Computed values

Task: estimate the DFT (r2SCAN) result for Ag3Hf2Pd [P4mm, tetragonal].
Answer: maximum spin moment within an atomic sphere 0.18 μB

Task: estimate the r²SCAN+rVV10 result for KRb2S4U [P2/m, monoclinic].
Answer: maximum spin moment within an atomic sphere 1.18 μB

Task: estimate the DFT (r2SCAN) result for Ag2SnF8 [C2/m].
Answer: maximum spin moment within an atomic sphere 0.54 μB

Task: estimate the r²SCAN+rVV10 result for CsPuSe3Tl [P2_1/m, monoclinic].
Answer: maximum spin moment within an atomic sphere 4.21 μB